First-principles data

| crystal | symmetry | functional | remark | result |
|---|---|---|---|---|
| Sn2GeSiTe8 | Pmmm | PBEsol | - | unit cell volume 395.1 Å³; number of formula units Z 1; volume per atom 32.93 Å³ |
| Ga4AlMn3Co8 | Pm-3m | PBEsol | - | volume of the conventional unit cell 179.6 Å³; number of atoms in the cell 16 |
| AlB2-type Ni2Th | - | r2SCAN | - | unit cell volume (3 atoms) 54.36 Å³ |
| Ag2Ga | P-62m | PET-OMat-S (machine-learned potential) | - | unit cell volume (Z = 3) 156.1 Å³; volume per atom 17.34 Å³ |
| CdSiO3 | R-3 | AM05 | - | cell volume (hexagonal axes) 313.6 Å³; number of formula units Z 6 |
| LiIBr2 | P63/mmc | LDA | - | unit cell volume 228.8 Å³; number of formula units Z 2 |
| Nb5Ta2 | R-3m | r2SCAN | - | unit-cell volume (hexagonal axes, Z = 3) 378.8 Å³; volume per atom 18.04 Å³ |
| chalcopyrite CuBSe2 | I-42d | r2SCAN | - | cell volume V (Z = 4) 270.5 Å³; volume per atom 16.91 Å³ |
| Ag3CuTl4S4 | I-42m | rVV10 | - | unit cell volume 566.3 Å³; number of atoms in the cell 24 |
| IrCr3 | Pm-3m | LDA | - | unit cell volume (4 atoms) 47.26 Å³ |
| CdMgSTe | P3m1 | optPBE-vdW | - | unit-cell volume 120.1 Å³; number of formula units Z 1 |
| SnScBa2O6 | Fm-3m | LDA | - | volume of the conventional unit cell 549.8 Å³; number of formula units Z 4; volume per atom 13.75 Å³ |
| Sb4SSeTe4 | Pm | PET-OMAD-S+D3(BJ) (machine-learned potential) | - | unit-cell volume (10 atoms) 274.2 Å³ |
| KPN2 | Fd-3m | r2SCAN | - | cell volume V 405.6 Å³; number of formula units Z 8; volume per atom 12.68 Å³ |
| MnP-type PdGe | Pnma | MS2 | - | volume of the conventional unit cell (Z = 4) 126.0 Å³ |
| Ag2SnSeS2 | Cmc21 | HSE06 | - | unit cell volume (Z = 4) 622.3 Å³ |
| Fe3CoNi | Cmcm | PBEsol | - | volume of the conventional unit cell 218.4 Å³; number of formula units Z 4; volume per atom 10.92 Å³ |
| Al3In2PSb4 | R3m | PET-OMat-S (machine-learned potential) | - | volume of the conventional unit cell (hexagonal axes) 916.8 Å³; number of atoms in the cell 30 |
| CoIrAl2 | P4/mmm | PET-OMat-S (machine-learned potential) | - | volume of the conventional unit cell 50.74 Å³; number of atoms in the cell 4 |
| CaMn2Cl6 | Pnnm | r²SCAN+U | - | conventional cell volume (18 atoms) 438.3 Å³ |
| WO2 | Fm-3m | rev-vdW-DF2 | - | unit cell volume (12 atoms) 119.5 Å³ |
| Mo3InO6 | P6322 | r2SCAN | - | cell volume V (Z = 2) 298.0 Å³; volume per atom 14.90 Å³ |
| Ti2Mg2SrO7 | Cm | PBEsol | doubtful: it relaxed to a cell whose proportions differ from the given one's by over 8% | unit cell volume 265.5 Å³; number of formula units Z 2 |
| Hf4PbSnBa2O12 | Pmm2 | AM05 | - | unit cell volume (Z = 1) 284.5 Å³ |
| Na2Ca3I8 | R-3m | HSE06 | - | volume of the unit cell (hexagonal axes, Z = 3) 1659 Å³ |
| BiNa3 | P-3c1 | PET-OMat-S (machine-learned potential) | - | unit cell volume 765.0 Å³; number of atoms in the cell 24 |
| Ti5Mo3 | Pmm2 | r²SCAN+SOC | - | volume of the conventional unit cell 130.8 Å³; number of formula units Z 1 |
| Ti8Si2CN3 | Cm | HSEsol | - | conventional cell volume (Z = 2) 330.5 Å³ |
| Al2AgS4 | P-42m | PBEsol | - | unit cell volume (7 atoms) 148.7 Å³ |
| D019 SnFe3 | - | r2SCAN | - | unit cell volume (Z = 2) 113.0 Å³ |
| PdTeCl2 | P-1 | r²SCAN+rVV10 | - | conventional cell volume (Z = 2) 194.0 Å³ |
| SnIr7 | Fm-3m | PBEsol | - | unit-cell volume (Z = 4) 468.6 Å³; volume per atom 14.64 Å³ |